Calculations on MgCuZn in Imma with PET-MAD-S 1.6 (machine-learned potential) yield a volume of the unit cell of 177.2 Å³, a number of formula units Z of 4 and a volume per atom of 14.76 Å³.
With optB88-vdW, we obtain for Cr3Si-type Nb3Rh a volume of the unit cell of 137.9 Å³ and a number of formula units Z of 2.